[HSE06 + SOC] C16H8Cl2Cu2N4O2 (P-1) (remark: The electrons are so heavy that they may hop rather than move in bands, which the calculation assumes): intrinsic conductivity per unit relaxation time (σ/τ) at T = 600 K = 0.0026 ×10¹⁸ per Ω m s, intrinsic conductivity per unit relaxation time (σ/τ) at T = 900 K = 0.047 ×10¹⁸ per Ω m s
[r²SCAN] Co3Ni2 (R-3m): Vzz(Ni) = 0.45 ×10²¹ V/m², asymmetry parameter η of the Ni EFG tensor = 0.00, unsigned quadrupole coupling constant (QCC) of Ni = 1.76 MHz, highest NQR transition frequency for Ni = 0.882 MHz
[r2SCAN+rVV10] Cs4SBrF (P21/m): convex hull distance ΔE_hull = 90 meV atom⁻¹, cohesive energy = 3.10 eV atom⁻¹, density ρ = 3.86 g/cm3
[r2SCAN+rVV10] amorphous La0.29Ti0.26Ta0.24Si0.21Ox (remark: a learned potential made the glass): density ρ = 5.605 g/cm3, Young's modulus = 91.026 GPa, mean cationic coordination number ⟨CN⟩ = 5.847, average bond length d_avg = 2.123 Å, ΔEf = -3.329 eV atom⁻¹
[r²SCAN] ordered Ta0.0625Nb0.9375 (Cmmm), neutral O_i, supercell size: 32 atoms: density of electronic states g(E) within roughly 0.4 eV on either side of the Fermi level = 1.155 states/eV per atom
[r2SCAN+rVV10 with HSE06 band edges] CsYCdSe3 (Cmcm), Cd on Y's site: (0/1-) defect level above the top of the valence band = 0.81 eV, (0/1-) defect level below the bottom of the conduction band = 2.33 eV
[r2SCAN + SOC] Fe6Ni5Cu (Cmmm): orbital magnetic moment of copper with spins along c = 0.009 Bohr magnetons, Cu orbital magnetic moment (spin quantization axis along a) = 0.009 Bohr magnetons
[r²SCAN] Mo3VTa (Cmcm): Vzz(Ta) = 1.54 ×10²¹ V/m², asymmetry parameter η of the Ta EFG tensor = 0.78, unsigned quadrupole coupling constant (QCC) of Ta = 118 MHz, highest NQR transition frequency for Ta = 23.7 MHz, Vzz(V) = -0.82 ×10²¹ V/m², asymmetry parameter η of the V EFG tensor = 0.13
[r2SCAN+rVV10] BiTmCl6 (C2): conduction-band mass along the layers = 3.7 m₀, electron DOS effective mass = 6.1 m₀, effective density of states for electrons at T = 300 K = 3.8e+20 cm^-3, ΔE to next CB = 0.25 eV, effective mass (holes) = 3.3 m₀, mh* (∥ layers) = 3.4 m₀
[r²SCAN] Ni2Mg3Y3 (C2/m): first-neighbor distance r(Ni–Ni) = 2.55 Å, Mg–Ni nearest-neighbor distance = 2.59 Å, Y–Ni nearest-neighbor distance = 2.74 Å, Y–Mg nearest-neighbor distance = 3.20 Å
[r2SCAN+rVV10] PaAgNa2Te4 (P2/m): me*[010] = 5.3 m₀, me* at 5° from [101] = 13 m₀
[r²SCAN] MgZr3 (I4/mmm): density of states at the Fermi level = 0.79 per eV per atom
[r²SCAN] Mg8Y3Ca (P3m1): wavelength of the reflectance dip = 560 nm, reflectance at the dip minimum = 47 %
[r²SCAN] BaLi2SiS4 (I-42m): unsigned quadrupole coupling constant (QCC) of Ba = 13.5 MHz, highest NQR transition frequency for Ba = 6.77 MHz, Vzz(Si) = 0.028 ×10²¹ V/m², asymmetry parameter η of the Si EFG tensor = 0.00, Vzz(S) = 10.4 ×10²¹ V/m², asymmetry parameter η of the S EFG tensor = 0.08
[r²SCAN] InLa2 (Cmcm): convex hull distance ΔE_hull = 58 meV atom⁻¹, cohesive energy = 3.86 eV atom⁻¹, density ρ = 6.85 g/cm3
[DFT-LDA] titanium(II) oxide (P-62m) (remark: doubtful: it includes the strain energy of another functional's geometry): E_form = -3.0 eV atom⁻¹; vs expt.: TiO (phase not stated): formation enthalpy -519.7 kJ/mol (298 K)